Simulation summary

V3Mo2 (space group R-3m, #166), uniaxial strain ε = -1.5% along [0001] / PET-OMat-S (machine-learned potential) / lowest zone-center optical phonon frequency (negative if imaginary): 197.9 cm-1
V2Pt (space group Fmmm, #69) / PET-MAD-S 1.6 (machine-learned potential) / lowest zone-center optical phonon frequency (negative if imaginary): 136.0 cm-1
wolframite-type NiMoO4, biaxially strained by -1% in the (001) plane / PBEsol (remark: not the ground state) / lowest zone-center optical phonon frequency (negative if imaginary): 113.7 cm-1
Pb3SnS2Se2 (space group R-3m, #166) / PBEsol / lowest zone-center optical phonon frequency (negative if imaginary): 31.88 cm-1
CaYRh2 (space group P4/mmm, #123) / PBEsol / lowest zone-center optical phonon frequency (negative if imaginary): 113.2 cm-1 / e-ph resistivity at 300 K (I ∥ ab): 4.180 micro-ohm cm / phonon contribution to the c-axis resistivity at 300 K: 4.218 micro-ohm cm / EPC constant λ: 0.115 / electronic mean free path ℓ at 300 K: 31.06 nm
PbAg2Se2 (space group P-3m1) / BLYP / lowest zone-center optical phonon frequency (negative if imaginary): -36.61 cm-1
Tl3Ga3S3Te2Se (space group P31m) / SevenNet-0+D3(BJ) (machine-learned potential) / lowest zone-center optical phonon frequency (negative if imaginary): 29.54 cm-1
Y2ZrN3 (space group P-3m1, #164), at 12 gigapascals / HSE06 / lowest zone-center optical phonon frequency (negative if imaginary): 150.7 cm-1